DFT results

BaP$_4$Te$_2$ in Pnma | AMSET without the carriers' screening of phonons (r2SCAN's bands fitted to HSE06's, with spin-orbit coupling) | μ$_n$ at 600 K from AMSET: 14 cm2/V·s | n-type PF_max at 600 K calculated with AMSET: 3.7 μW/(cm K²) | Seebeck coefficient calculated with AMSET at 600 K and an electron concentration of 10¹⁹ cm⁻³: -331 μV/K | peak dimensionless figure of merit for electron carriers at 600 K with an assumed phonon thermal conductivity κ$_{ph}$: 0.20 | electron mobility μ$_e$ at 600 K along the second-highest-mobility axis (AMSET): 15 cm2/V·s | 1/τ$_{POP}$ (electrons, pure crystal, 600 K): 158.6 per ps